Simulation summary

Compound & Space group & Case & Method & γ [mJ/(mol K²)] \\
\hline
MgTaRuAu & F4̄3m, No. 216 & at the lattice parameters of MgTaRuIr & PBEsol+DMFT & 7.904 \\
RhCo4 & R-3m & - & PBEsol+DMFT & 58.70 \\
LuCoPO & P4/nmm, No. 129 & biaxial ε_∥ = -0.75%, (001) plane & PBEsol+DMFT & 9.912 \\
CaNiIn₂ & Cmcm, No. 63 & - & PBEsol+DMFT & 5.192 \\
TiTaB₃ & Cmcm, No. 63 & - & PBEsol+DMFT & 1.745 \\
Ru2Co & P63/mmc & - & PBEsol+DMFT & 22.623 \\
D022 NbAl3 & I4/mmm & - & PBEsol+DMFT & 1.656 \\
HfNiAs & P63/mmc & - & PBEsol+DMFT & 5.226 \\